With r2SCAN+rVV10, we obtain for ferroelectric orthorhombic ZrO<sub>2</sub>(210) deposited on WN(0001) (remark: this method missed its lab check) a clamped-ion relative permittivity of the film in the thickness direction of 4.98.